{"compound": "Li2CaTiO4", "space_group": "I-42m, tetragonal", "method": "r2SCAN", "average volume per atom [Å^3/atom]": 11.1}
{"compound": "Mg2PdAuAl", "space_group": "C2/c, monoclinic", "method": "HSE06", "average volume per atom [Å^3/atom]": 18.2}